Computed values

compound  space group  experiment  theory  remark  result
AuGaTiS4  P21/c  -  r²SCAN+rVV10  -  density 4.97 g cm⁻³; ΔE vs. competing phases 11 meV/atom; cohesive energy 4.38 eV atom⁻¹; DOS at E$_F$ 0.07 per eV per atom
tetragonal Au$_2$CaO$_4$  No. 88  -  r2SCAN meta-GGA  -  density 9.09 g cm⁻³; ΔE vs. competing phases -215 meV/atom; cohesive energy 4.14 eV atom⁻¹
tetragonal CaF$_2$  No. 136  CaF2 (CaF2 type, Fm-3m): density 3.18 g/cm³; CaF2 (Fm-3m): cohesive energy 1548 kJ/mol (298 K, enthalpy of atomization at 25 C)  r2SCAN meta-GGA  -  density 2.73 g cm⁻³; ΔE vs. competing phases 83 meV/atom; cohesive energy 5.44 eV atom⁻¹
Nb2Mo2AgCu3  P4mm  -  r2SCAN meta-GGA  -  density 9.208 g cm⁻³; mean NN distance 2.646 Å; a-axis lattice constant 3.270 Å; unit-cell edge length c 11.40 Å; average distance from the Nb site to the atoms in its nearest-neighbour shell 2.858 Å
a-Si$_{0.91}$B$_{0.09}$O$_{0.467}$N$_{0.992}$  -  -  r²SCAN+rVV10  a learned potential made the glass  density 2.817 g cm⁻³; E 195.766 GPa; average cation coordination number 3.935; mean bond length 1.693 Å; ΔE$_{form}$ -1.553 eV atom⁻¹
tetragonal Zn$_2$OsNi$_{12}$Fe  No. 123  -  r2SCAN meta-GGA  -  density 10.11 g cm⁻³; cohesive energy 4.53 eV atom⁻¹; DOS at E$_F$ 0.671 per eV per atom
amorphous 73.9Ta$_2$O$_5$-26.1SiO$_2$ (mol%)  -  -  r²SCAN+rVV10  a learned potential made the glass  density 6.833 g cm⁻³; E 89.586 GPa; average cation coordination number 5.322; mean bond length 1.911 Å; ΔE$_{form}$ -3.009 eV atom⁻¹
amorphous 34.2Al$_2$O$_3$-38.9ZrO$_2$-26.8HfO$_2$ (mol%)  -  -  r²SCAN+rVV10  a learned potential made the glass  density 5.383 g cm⁻³; E 152.790 GPa; average cation coordination number 5.406; mean bond length 1.986 Å; ΔE$_{form}$ -3.453 eV atom⁻¹
Hg4CdSe5  I-4m2  -  r²SCAN+rVV10  -  density 7.53 g cm⁻³; ΔE vs. competing phases 22 meV/atom; cohesive energy 2.11 eV atom⁻¹; DOS at E$_F$ 0.00 per eV per atom
orthorhombic Ta$_2$CaNaO$_6$  No. 31  -  r2SCAN meta-GGA  -  density 7.22 g cm⁻³; ΔE vs. competing phases 25 meV/atom; cohesive energy 6.64 eV atom⁻¹; DOS at E$_F$ 0.20 per eV per atom
Pr2IrAg  P4/mmm  -  r2SCAN meta-GGA  -  density 9.79 g cm⁻³; ΔE vs. competing phases 88 meV/atom; DOS at E$_F$ 0.76 per eV per atom
monoclinic ZnCa$_5$O$_6$  No. 12  -  r2SCAN meta-GGA  -  density 3.83 g cm⁻³; ΔE vs. competing phases 58 meV/atom; cohesive energy 5.31 eV atom⁻¹